First-principles data

| compound | space group | case | method | cubic force at classical thermal amplitudes (% of harmonic) | 4ph percentage of the scattering rate of heat-carrying modes | percentage contribution of tunneling to thermal conductivity |
|---|---|---|---|---|---|---|
| BiFe(BO3)2 | R-3 | at 300 K | r2SCAN+U | 14 | 8 | 9 |